First-principles data

## BaLaZnNbO₆ [No. 1], -1% [001] uniaxial strain
GGA-PBEsol results
longest Ba–neighbour distance in the first coordination sphere: 3.144 Å
average strain perpendicular to the loading direction: 0.352 %